{"formula": "In2SrAs2", "sg": "P6_3/mmc", "case": "at T = 600 K", "xc": "r²SCAN+rVV10", "50% thermal conductivity accumulation frequency [cm-1]": 46, "90% thermal conductivity accumulation frequency [cm-1]": 112}
{"formula": "ZrS2IBr", "sg": "P-1", "xc": "rev-vdW-DF2", "remark": "without LO-TO splitting", "highest phonon wavenumber at q = 0 (without LO–TO splitting) [cm-1]": 512}
{"formula": "Fe5Ge2", "sg": "R-3m", "case": "(01-15) surface", "xc": "r²SCAN+rVV10", "surface energy σ [J/m^2]": 1.9}
{"formula": "SnSc2Se4", "sg": "Fd-3m", "xc": "TM", "theoretical direct band gap [eV]": 0.902}